Computed values

compound; space group; theory; incompressibility [GPa]
Sc3Au2In; P-3m1; r2SCAN; 100